Simulation summary

AgBS₂ (R3c), at 300 K
functional: DFT-r2SCAN
100 × F_cubic/F_harmonic at classical thermal displacements: 17

CdZn4Se5 (I-4m2), Se vacancy, site 4f at 0 0.5 0.06
functional: r²SCAN with HSE06 band edges
remark: further charges may be stable
ZPL (h⁺ capture at q = +1): 1.17 eV
classical hole capture barrier (q = +1): 0.00 eV

GaAl₃AsP₃ (P3m1)
functional: MACE-MPA-0 (machine-learned potential)
remark: without LO-TO splitting
highest-frequency Γ mode without LO–TO splitting: 419 cm^-1

Sc₄Pd₂AgGa (R-3m)
functional: DFT-r2SCAN
reflectance dip wavelength: 410 nm
reflectance R(λ_dip): 30 %

RbBiCr2O8 (Pnna)
functional: DFT-HSE06
theoretical band-gap energy: 3.39 eV

C26H10F4S4 (P21/c), at 0.5 GPa
functional: r²SCAN+D3(BJ)
softest optical mode frequency at q = 0 (negative if unstable): 21.93 cm^-1

CdZn₄S₄Te (R3m)
functional: DFT (LDA)
volume: 21.4 Å^3/atom

C₃₂H₂₂F₁₀N₂O₆ (P-1), S dopant on a F site, site 2i at 0.26 0.74 0.56
functional: r²SCAN+rVV10 with HSE06 band edges
ZPL (h⁺ capture at q = -1): 2.18 eV
structural relaxation energy after a defect of charge -1 captures a hole: 0.23 eV
average phonon energy ⟨ħω⟩ for hole trapping at a defect of charge -1: 105 meV
classical hole capture barrier (q = -1): 4.19 eV
emission peak energy for radiative hole capture in charge state -1: 1.95 eV
300 K emission peak width (FWHM) for capture of a VBM hole by the -1 charge state: 0.37 eV